DFT results

Na₂AgAuF₄ (Pm) was studied in PBEsol, where its volume of the conventional unit cell equals 110.2 Å³ and its number of formula units Z equals 1. PbCdSSe (P6₃mc) was studied in rev-vdW-DF2, where its unit cell volume (Z = 2) equals 228.8 Å³. tetragonal strontium molybdate was studied in HSE06, where its unit cell volume equals 354.7 Å³ and its number of atoms in the cell equals 24. Sc₂Mo₃GaSi₃ (P1̄) was studied in r2SCAN, where its unit cell volume (Z = 2) equals 284.8 Å³ and its volume per atom equals 15.82 Å³.